Simulation summary

| Formula | Symmetry | Functional | Result |
|---|---|---|---|
| beryllium | No. 166 | r2SCAN+rVV10 | cell volume V (hexagonal axes, 15 atoms) 118.3 Å³ |
| Ru3As7P5 | No. 1 | r2SCAN+D3(BJ)-ATM | cell volume V (15 atoms) 261.4 Å³ |
| CeIn3Br6 | P21/c | r2SCAN+U | cell volume V (Z = 2) 740.8 Å³; volume per atom 37.04 Å³ |
| ZrHf2Ba3O9 | No. 65 | SevenNet-l3i5 (machine-learned potential) | cell volume V 451.1 Å³; number of atoms in the cell 30 |